Calculated properties

NiCuAl2 (space group Fm-3m) by DFT (PBE) -> conventional cell volume (Z = 4) 202.2 Å³, volume per atom 12.64 Å³
Gd3CuO6 (space group P-1) by r²SCAN+U -> conventional cell volume (10 atoms) 133.7 Å³
tetragonal rutile SnO2 by DFT-LDA -> conventional cell volume (Z = 2) 70.46 Å³
Sr2Cu2S3 (space group C2/m) by r2SCAN meta-GGA -> conventional cell volume (14 atoms) 314.0 Å³, volume per atom 22.43 Å³
FeCrO2(OH)2 (space group Cc) by r²SCAN+U -> conventional cell volume (Z = 4) 258.9 Å³, volume per atom 8.090 Å³
GaAl2As2Sb (space group I-4m2) by PET-OMat-S (machine-learned potential) -> conventional cell volume (Z = 2) 309.5 Å³, volume per atom 25.79 Å³
Rb3AuI2 (space group Immm) by SG4 -> conventional cell volume (Z = 2) 571.9 Å³
Y3MgN (space group Pm-3m) by r2SCAN meta-GGA -> conventional cell volume 116.2 Å³, number of atoms in the cell 5
Sc2TaVO8 (space group I-4) by PET-MAD-S 1.6 (machine-learned potential) -> conventional cell volume (24 atoms) 257.1 Å³, volume per atom 10.71 Å³
3C-BaOsO3 by DFT-LDA -> conventional cell volume 62.30 Å³, number of formula units Z 1, volume per atom 12.46 Å³
AgCuPtS2 (space group P21/m) by r²SCAN+rVV10 -> conventional cell volume 169.8 Å³, number of atoms in the cell 10
Ti2Sn (space group P63/mmc) by DFT-LDA -> conventional cell volume 103.1 Å³, number of formula units Z 2
ZrNi2Si2 (space group I4/mmm) by DFT (PBEsol) -> conventional cell volume 134.2 Å³, number of atoms in the cell 10
TiCo6Ge6 (space group P6/mmm) by vdW-DF -> conventional cell volume (13 atoms) 180.3 Å³, volume per atom 13.87 Å³
Ni3GaGeSi4 (space group P3m1) by revTPSS -> conventional cell volume (9 atoms) 121.2 Å³
InAl4N2P3 (space group R3m) by DFT (PBEsol) -> conventional cell volume (hexagonal axes) 514.9 Å³, number of formula units Z 3
fcc Pd by DFT (PBE) -> conventional cell volume 61.97 Å³, number of atoms in the cell 4, volume per atom 15.49 Å³
brannerite-type ZnV2O6 (space group C2/m) by DFT-LDA -> conventional cell volume 186.4 Å³, number of atoms in the cell 18
W2IrPt (space group Pmmm) by TM -> conventional cell volume (4 atoms) 59.98 Å³, volume per atom 15.00 Å³
1T-PtSe2 (space group P-3m1) by DFT-LDA -> conventional cell volume 58.40 Å³, number of formula units Z 1, volume per atom 19.47 Å³
Fe5Co2Pd (space group I-4m2) by SevenNet-0 (machine-learned potential) (remark: doubtful: it relaxed to a cell whose proportions differ from the given one's by over 8%) -> conventional cell volume (16 atoms) 190.0 Å³, volume per atom 11.88 Å³
HfRuAl2 (space group F-43m) by vdW-DF-cx -> conventional cell volume 251.3 Å³, number of formula units Z 4
K5BrI4 (space group I4/mmm) by PET-MAD-S 1.6 (machine-learned potential) -> conventional cell volume 855.4 Å³, number of formula units Z 2
AgMnF4 (space group Pbcn) by PBE+U -> conventional cell volume 350.9 Å³, number of formula units Z 4, volume per atom 14.62 Å³
Hg2SnSiBi4 (space group I-4) by HSE06 hybrid DFT -> conventional cell volume (16 atoms) 575.6 Å³, volume per atom 35.97 Å³
In6Al2P6SbAs (space group Cm) by DFT (PBEsol) -> conventional cell volume 807.9 Å³, number of formula units Z 2
RaAg2SnS4 (space group I222) by HSE06 hybrid DFT -> conventional cell volume 426.3 Å³, number of atoms in the cell 16
LaPd4Al3 (space group C2/m) by PET-OMat-S (machine-learned potential) -> conventional cell volume 287.8 Å³, number of atoms in the cell 16
Li5Zn2N3 (space group R3m) by r2SCAN meta-GGA -> conventional cell volume (hexagonal axes, 30 atoms) 297.6 Å³, volume per atom 9.920 Å³
Ba3LuCrO6 (space group R-3c) by PBE+U -> conventional cell volume (hexagonal axes) 1065 Å³, number of formula units Z 6, volume per atom 16.13 Å³
Hf2TaNbB8 (space group Pmmm) by SevenNet-0 (machine-learned potential) -> conventional cell volume 115.4 Å³, number of atoms in the cell 12
4H-Ge by DFT (PBEsol) -> conventional cell volume 183.7 Å³, number of atoms in the cell 8